Calculated properties

[WC] SrAg2Si2 [I4/mmm]: unit cell volume = 198.4 Å³, number of formula units Z = 2, volume per atom = 19.84 Å³
[AM05] BaPdZn2Si [I4mm]: volume of the conventional unit cell = 200.3 Å³, number of formula units Z = 2
[PET-OMAD-S (machine-learned potential)] Ge5S4Se [R-3m]: conventional cell volume (hexagonal axes) = 585.1 Å³, number of formula units Z = 3
[r2SCAN+rVV10] C16H8Cl3Cu2N4S4Se4 [P-1]: cell volume (Z = 1) = 583.8 Å³